orthorhombic La₃SbO₄Cl₄ in Pmm2, No. 25 by r2SCAN meta-GGA → vibrational free energy (50 K) 41 meV/atom, vibrational free energy (100 K) 38 meV/atom, vibrational free energy (200 K) 23 meV/atom, vibrational free energy (298 K) -2 meV/atom, vibrational free energy (600 K) -121 meV/atom, vibrational free energy (1000 K) -336 meV/atom
A-type Y2O3 in P-3m1 by r2SCAN meta-GGA → vibrational free energy (50 K) 58 meV/atom, vibrational free energy (100 K) 57 meV/atom, vibrational free energy (200 K) 47 meV/atom, vibrational free energy (298 K) 29 meV/atom, vibrational free energy (600 K) -63 meV/atom, vibrational free energy (1000 K) -243 meV/atom